DFT results

Crystal, Symmetry, Case, Theory, CBM depth below vacuum [eV]
Ba3ZnTiWO9, "P63mc, hexagonal", "(10-10) surface plane, half a plane of Ba2Zn2 termination above O, from the bulk band edges", r2SCAN meta-GGA, 1.45
SrRuO3, "Cm, monoclinic", "(20-1) surface plane, SrO termination above 2 O, from the bulk band edges", r2SCAN meta-GGA, 3.63
Ag3CuO2, "R-3m, rhombohedral", "(11-20) surface plane, half a plane of Ag termination above AgCuO2, from the bulk band edges", r2SCAN meta-GGA, 3.98
NpSO5, -, "atomically thin sheet, biaxial strain ε_∥ = +1.2%", HSE06 hybrid DFT, 5.37
double perovskite Ba2MgWO6, "Fm-3m, cubic", "(100) surface plane, half a plane of Ba termination above O, from the bulk band edges", r2SCAN meta-GGA, 0.59
double perovskite Ca2InOsO6, -, "(001) surface plane, O termination above 2 Ca, from the bulk band edges", r2SCAN meta-GGA, 2.29
CsLa2CuSe4, "Cmcm, orthorhombic", "(100) surface plane, CsLa2CuSe4 termination above CsLa2CuSe4, from the bulk band edges", HSE06 hybrid DFT, 2.94
ordered In0.5Ga0.5P0.75As0.25, "Cm, monoclinic", "(010) surface plane, film 10.1 angstroms in thickness", HSE06 hybrid DFT, 3.61
ilmenite-type MnGeO3, -, "(01-12) surface plane, O termination above O and Mn, from the bulk band edges", r²SCAN+U, 3.21
Gd2MoO6, C2/c, "(100) surface, ending in O over O and Gd, from the bulk band edges", HSE06 hybrid DFT, 3.28
rhombohedral NdOF, -, "(0001) surface plane, film 13.0 angstroms in thickness", HSE06 hybrid DFT, 1.51
Mg(ClO4)2·2H2O, C2/m, "(100) surface, ending in O over O and 2 H, from the bulk band edges", r²SCAN+rVV10, 1.99